According to r2SCAN, monoclinic ZnAs₂ (100) has a surface ionization energy of 4.56 eV.
According to r²SCAN+U, Sr₃NiPtO₆ (011̄2) (R3̄c) (top layer O, then Sr, from the bulk band edges) has a surface ionization energy of 4.90 eV.
At the r2SCAN level, SrFe₂OS₂ (021) (Pmmn) (top layer S, then FeO, S and Fe, from the bulk band edges) shows a surface ionization energy of 4.15 eV.
At the r2SCAN level, orthorhombic CuGeO₃ (001) (Pmma) shows a surface ionization energy of 7.04 eV.
At the HSE06 level, the (011) surface of PbS (Pnma) (ending in Pb over S, from the bulk band edges) shows a surface ionization energy of 4.98 eV. In experiments on PbS (Fm-3m), the surface ionisation energy is 5 eV (photoemission threshold).
According to r²SCAN+rVV10, ordered GeTe₀.₅Se₀.₅ (110) (Pmc2₁) (top layer Ge₂TeSe, then Ge₂TeSe, from the bulk band edges) has a surface ionization energy of 4.39 eV.
According to r2SCAN, Cu₃PSe₃S (001) (Cm) (top layer half a plane of Cu, then 2 Se, from the bulk band edges) has a surface ionization energy of 4.53 eV.
According to r2SCAN, ZnB₉N (0001) (R3̄m) (top layer Zn, then 3 B, from the bulk band edges) has a surface ionization energy of 5.02 eV.